First-principles data

## PtB [P3̄m1]
DFT-PBEsol results
ΔH_f: -0.21 eV per atom

## Sc4P3 [R-3m]
DFT-r2SCAN results
ΔH_f: -1.43 eV per atom

## BaAu₃Al₄ [P4/mmm]
DFT-r2SCAN results
ΔH_f: -0.59 eV per atom

## Ga₄N₂PAs [Cm]
RPA@r²SCAN results
ΔH_f: -0.20 eV per atom

## Y2MgS3 [I4/mmm]
DFT-r2SCAN results
ΔH_f: -2.02 eV per atom

## V4MoSn [Cmmm]
DFT-r2SCAN results
ΔH_f: -0.05 eV per atom

## full-Heusler Ru₂VGe
DFT-r2SCAN results
ΔH_f: -0.42 eV per atom

## ZnGeS3 [R-3]
DFT-r2SCAN results
ΔH_f: -0.44 eV per atom